DFT results

| crystal | space group | system | theory | remark | result |
|---|---|---|---|---|---|
| Li2Ba2SbAs | P-6m2 | La on Ba's site, in the growth that favours it most | r2SCAN+rVV10 with HSE06 band edges | further charges may be stable | formation energy with Fermi level in mid gap 0.09 eV |
| ordered In0.875Al0.125Sb | F-43m, No. 216 | - | r²SCAN | - | bulk modulus 45 GPa |
| GaZr2(PO4)3 | R-3c, No. 167 | - | HSE | - | computed least direct gap 5.74 eV; computed band gap with spin-orbit coupling 5.74 eV |
| Ba2YInSe5 | Cmc21, No. 36 | hole transport | HSE06 + spin-orbit coupling | - | Seebeck coefficient at 600 K (doping 1e+18 per cm³) 600 μV/K; Seebeck coefficient at 600 K (doping 1e+19 per cm³) 404 μV/K; Seebeck coefficient at 600 K (doping 1e+20 per cm³) 220 μV/K; Seebeck coefficient at 600 K (doping 1e+21 per cm³) 73 μV/K |
| ordered Ga0.25Al0.75As | P-43m, No. 215 | - | r2SCAN + spin-orbit coupling | - | valence split off energy 0.30 eV; valence spin splitting 0.00 meV; conduction spin splitting 0.00 meV |
| AuAg2Sn | P4/mmm, No. 123 | Cu incorporated on the Ag sublattice, 1 out of 16 | r²SCAN | - | substitution energy 0.30 eV |
| Sr4Pt | Cmce, No. 64 | - | r2SCAN+rVV10 | - | resistivity times mean free path along worst axis 54.5 ×10⁻¹⁶ Ω m² |
| Fe2NiZnN | Cmmm | - | r²SCAN | - | elastic constant (C44) 65.4 GPa; elastic constant (C55) 58.3 GPa; elastic constant (C66) 92.5 GPa |
| La6CoIn2N | P-1, No. 2 | - | r²SCAN | - | electrons per atom (filled shells, In 5s) 1.3; band centre from the Fermi level (filled shells, In 5s) -5.04 eV; electrons per atom (filled shells, In 5p) 2.3; band centre from the Fermi level (filled shells, In 5p) -1.04 eV; electrons per atom (filled shells, N 2p) 3.9; band centre from the Fermi level (filled shells, N 2p) -3.36 eV |
| TeSe | Cmcm, No. 63 | - | r2SCAN+rVV10 | - | electrons per atom (filled shells, Te 5s) 1.9; band centre from the Fermi level (filled shells, Te 5s) -11.63 eV; electrons per atom (filled shells, Te 5p) 3.8; band centre from the Fermi level (filled shells, Te 5p) -3.70 eV; electrons per atom (filled shells, Se 4p) 4.3; band centre from the Fermi level (filled shells, Se 4p) -3.31 eV |
| HfTi3N | Pmn21, No. 31 | - | r2SCAN+rVV10 | - | density 7.24 g/cm³; energy above competing phases 55 meV/atom; cohesive energy 6.12 eV/atom; states at Fermi level 0.58 per eV per atom |
| ZnFeSnF6 | C2 | - | r2SCAN+U | - | elastic constant (C11) 95.6 GPa; elastic constant (C12) 53.1 GPa; elastic constant (C13) 49.2 GPa; elastic constant (C22) 86.0 GPa; elastic constant (C23) 46.3 GPa; elastic constant (C33) 63.3 GPa |